First-principles data

Within hybrid DFT (HSE06), ZnGa2S2TeSe (P1, #1) is found to have a unit-cell volume (7 atoms) of 170.9 Å³.
Within HSE06+D3, ZnBe2Te3 (Imm2, #44) is found to have a unit-cell volume (Z = 2) of 278.0 Å³.
Ca5Ge5H2Br14 (P3m1, #156) was studied in vdW-DF-cx, where its unit-cell volume (26 atoms) equals 763.9 Å³.
ordered NbCo2Al0.5Ga0.5 (I-4m2, #119) was studied in DFT (PBEsol), where its unit-cell volume (32 atoms) equals 402.8 Å³ and its volume per atom equals 12.59 Å³.
Within DFT (r2SCAN), Al2B2AsP3 (Pm, #6) is found to have a unit-cell volume of 130.8 Å³ and a number of formula units Z of 1.
Within DFT (r2SCAN), Cd2SiO4 (Pnma) is found to have a unit-cell volume (Z = 4) of 434.3 Å³ and a volume per atom of 15.51 Å³.
Ti4MoCN4 (Imm2, #44) was studied in DFT (PBE), where its unit-cell volume equals 195.8 Å³ and its number of formula units Z equals 2.
LaHfNO2 (Pmma, #51) was studied in DFT (PBEsol), where its unit-cell volume (10 atoms) equals 139.0 Å³.
La4MgIn3 (R-3m, #166) was studied in rev-vdW-DF2, where its unit-cell volume (hexagonal axes) equals 746.0 Å³, its number of formula units Z equals 3 and its volume per atom equals 31.08 Å³.
Within r2SCAN+U, Ni2B6O11 (C2, #5) is found to have a unit-cell volume (Z = 2) of 293.0 Å³.
Cs3AuSn4 (Pmmn) was studied in DFT (PBE), where its unit-cell volume equals 722.2 Å³ and its number of formula units Z equals 2.
Hg5S2Te3 (R3m) was studied in PET-OMat-S (machine-learned potential), where its unit-cell volume (hexagonal axes) equals 986.7 Å³ and its number of formula units Z equals 3.